With r2SCAN+rVV10 with HSE06 band edges, we obtain for a tetragonal SnO₂(100)/cubic Cu₃NbSe₄(110) heterostructure a valence band step from Cu₃NbSe₄ to SnO₂ of -2.63 eV and a conduction band step from Cu₃NbSe₄ to SnO₂ of -1.93 eV.

Calculations on PbZn₃S₄ in I-42m with r2SCAN+rVV10 yield a mean atomic volume of 22 Å^3/atom.

With LDA, we obtain for 1T-titanium disulfide in P-3m1 a N(E) within ~0.2 eV of E_F of 0.232 states/eV per atom and an average v_F of 3.829 10⁵ m/s.

With r²SCAN, we obtain for CaCuGeO₄·H₂O in P2₁/c an energy above the ground-state hull of 0.0 meV per atom, an energy of cohesion of 4.62 eV per atom and a calculated density of 3.86 g/cm^3.

With r²SCAN, we obtain for CeY₂S₃ in Immm a magnetic moment per atom of 0.0 μB/atom.

Calculations on rhombohedral molybdenum disulphide with r2SCAN with spin–orbit coupling (remark: The undoped crystal's own electrons and holes change the coefficient by 10 μV/K or more up to 10¹⁸ per cm³ at 900 K, and the second set's often at heavier doping and lower temperature too. Those values hang on the gap, and on giving electrons and holes the same relaxation time. r2SCAN usually makes a gap too narrow. HSE06 gives these bands a gap of 1.41 eV) yield an undoped Seebeck coefficient α at 600 K (scattering rate ∝ DOS) of 729 μV K⁻¹ and an undoped Seebeck coefficient α at 900 K (scattering rate ∝ DOS) of 509 μV K⁻¹.

Calculations on Tl₂Ge₂Se₅ in C2/c with r2SCAN+rVV10 yield a formation enthalpy of -0.4 eV per atom.

Calculations on ordered CaSn₀.₅Si₀.₅Te₃ in I-42m with r²SCAN yield a formation enthalpy of -0.7 eV per atom.